Computed values

Formula	Symmetry	Functional	Formation energy [eV atom⁻¹]
YPS4	I-4	DFT-PBEsol	-0.93
RbLi2AsS4	I-42m	DFT (r2SCAN)	-0.99